hexagonal MnP2O7 [P63/m] by r2SCAN+U (remark: the magnetic order is undecided) => magnetic moment 0.30 μB/atom